indium sesquiselenide [No. 33] by r²SCAN+rVV10 => magnetic moment 0.00 μB per formula unit
GaFe3O4F4 [No. 6] by r²SCAN+U => magnetic moment 5.00 μB per formula unit
Na2LaSe [P4/nmm] by GGA-PBEsol => magnetic moment 0.00 μB per formula unit
Mo3B [No. 182] by r2SCAN meta-GGA => magnetic moment 0.00 μB per formula unit